Simulation summary

When Na2CdSnO4 [Pmn21] is calculated with r2SCAN+rVV10, the energy of formation is -1.64 eV per atom.

When TiMn [Pm-3m] is calculated with r2SCAN, the density is 6.16 g/cm³, the energy above competing phases is -27 meV/atom, the cohesive energy is 4.08 eV/atom and the states at Fermi level is 0.89 per eV per atom.

When CaSb2Se2S2 [R-3m] is calculated with r2SCAN+rVV10, averaged at 300 K, the mean hole mass is 0.48 mₑ.

When EuCu2Sb2 [P4/nmm] is calculated with r2SCAN, the density is 7.95 g/cm³, the energy above competing phases is 18 meV/atom, the cohesive energy is 3.53 eV/atom and the states at Fermi level is 0.42 per eV per atom.

When TaAl2 [P6/mmm] is calculated with PBEsol, the volume is 16.0 Å³ per atom.

We ran PBEsol on Ta2NbGe6 [C222] and found that its volume is 15.8 Å³ per atom.

We ran PBE on Cs3NaTe [Cmc2_1] and found that its calculated band gap is 0.09 eV.

We ran r2SCAN on SnRu2O2Cl4 [C2/m] and found that its largest atomic moment is 0.58 μB, its magnetisation is 0.14 T and its lead of parallel spins over the best other order is 0.0 meV per magnetic atom.

When A15 V3Ir [Pm-3n] is calculated with PBEsol, the resistivity at 300 K is 23.9 μΩ cm.

When Sr3Ta5O15 [P4/mmm] (compare: mixture) is calculated with PBEsol, the volume in PBEsol is 13.53 Å³ per atom and the formation energy in PBEsol is -3.061 eV per atom.

We ran r2SCAN+U on Rb2TlCrF6 [Fm-3m] and found that its volume is 18.4 Å³ per atom.

When MoBO4 [I41/amd] is calculated with r2SCAN, the volume is 8.8 Å³ per atom.